DFT results

When Li<sub>2</sub>FeAgAs<sub>2</sub> (No. 115) is calculated with r²SCAN, the average volume per atom is 17 Å³/atom.
When AgCuThTe3 (Cmcm) is calculated with r2SCAN+rVV10, the formation energy per atom is -0.7 eV atom⁻¹.
When TiCoB<sub>3</sub> (No. 63) is calculated with r²SCAN, the rigidity modulus is 229 GPa and the modulus of elasticity is 539 GPa.
We ran r²SCAN on half-Heusler magnesium silver antimonide and found that its r2SCAN electron-phonon resistivity at 300 K in the lowest-resistivity direction is 33.03 μΩ·cm, its ρ<sub>max</sub>/ρ<sub>min</sub> over crystal directions in r2SCAN is 1, its phonon-limited resistivity at 77 K from the Ziman formula (r2SCAN) is 6.63 μΩ·cm, its phonon-limited (1/ρ)(dρ/dT) at T = 300 K from r2SCAN is 0.35 % per K, its τ<sub>Drude</sub> (300 K, r2SCAN) is 24.4 fs and its ħω_p (r²SCAN) is 2.46 eV.
We ran r2SCAN+rVV10 on Tl<sub>2</sub>ZrSe<sub>3</sub> (No. 11) and found that its net spin moment is 0.0 Bohr magnetons per atom.
We ran r²SCAN on Zr3Hg (Pm-3m) and found that its theoretical density is 9.06 g/cm^3, its energy relative to the most stable decomposition products is 62 meV atom⁻¹, its E<sub>coh</sub> per atom is 4.53 eV atom⁻¹ and its DOS at the Fermi level is 0.81 per eV per atom.
We ran r²SCAN on the W<sub>Ta</sub> defect in TaPbSe<sub>2</sub> (No. 187) (25% W) (remark: doubtful) and found that its N(E) within ~0.4 eV of E<sub>F</sub> is 0.232 states/eV per atom.
When lanthanum oxyselenide (No. 139) is calculated with r²SCAN, the formation energy per atom is -3.4 eV atom⁻¹.